Q: What does r²SCAN give for Ba2Pt6ZnGe [C2/m]?
A: The main component Vzz of the EFG tensor at Ba is 2.90 ×10²¹ V/m², the Ba-site field-gradient asymmetry parameter is 0.96, the absolute value of the nuclear quadrupole coupling constant of barium is 16.6 MHz, the max. NQR freq. (Ba) is 9.47 MHz, the main component Vzz of the EFG tensor at Zn is -10.2 ×10²¹ V/m² and the Zn-site field-gradient asymmetry parameter is 0.27.

Task: estimate the r²SCAN result for Ag3SeS [C2/m].
Answer: main component Vzz of the EFG tensor at Se 13.9 ×10²¹ V/m², Se-site field-gradient asymmetry parameter 0.64, main component Vzz of the EFG tensor at S 8.00 ×10²¹ V/m², S-site field-gradient asymmetry parameter 0.23, absolute value of the nuclear quadrupole coupling constant of sulfur 13.4 MHz and max. NQR freq. (S) 6.77 MHz

Task: estimate the r²SCAN result for AgGa4Al3 [C2/m].
Answer: main component Vzz of the EFG tensor at Ag 1.30 ×10²¹ V/m² and Ag-site field-gradient asymmetry parameter 0.03

Q: What does r²SCAN give for Y2NbPt3Ge4 [P-4m2]?
A: The main component Vzz of the EFG tensor at Y is 2.52 ×10²¹ V/m², the Y-site field-gradient asymmetry parameter is 0.83 and the Nb-site field-gradient asymmetry parameter is 0.00.

Task: estimate the r2SCAN+rVV10 result for Rb2BaUSe4 [P2/m].
Answer: main component Vzz of the EFG tensor at Ba -7.85 ×10²¹ V/m², Ba-site field-gradient asymmetry parameter 0.90, absolute value of the nuclear quadrupole coupling constant of barium 44.8 MHz and max. NQR freq. (Ba) 25.2 MHz

Q: What does r²SCAN give for Sc2MnAl3 [R-3m]?
A: The main component Vzz of the EFG tensor at Sc is 1.53 ×10²¹ V/m², the Sc-site field-gradient asymmetry parameter is 0.31, the absolute value of the nuclear quadrupole coupling constant of scandium is 8.15 MHz, the max. NQR freq. (Sc) is 1.73 MHz, the main component Vzz of the EFG tensor at Mn is -0.84 ×10²¹ V/m² and the Mn-site field-gradient asymmetry parameter is 0.35.

Q: What does r²SCAN give for SrIrCu3 [Cmcm]?
A: The main component Vzz of the EFG tensor at Sr is -7.49 ×10²¹ V/m², the Sr-site field-gradient asymmetry parameter is 0.31, the absolute value of the nuclear quadrupole coupling constant of strontium is 55.2 MHz and the max. NQR freq. (Sr) is 9.13 MHz.

Q: What does r2SCAN+U give for C8H8N2Na2O14U [P-1]?
A: The main component Vzz of the EFG tensor at Na is 0.56 ×10²¹ V/m², the Na-site field-gradient asymmetry parameter is 0.59, the absolute value of the nuclear quadrupole coupling constant of sodium is 1.40 MHz, the max. NQR freq. (Na) is 0.739 MHz, the main component Vzz of the EFG tensor at U is 106 ×10²¹ V/m² and the U-site field-gradient asymmetry parameter is 0.32.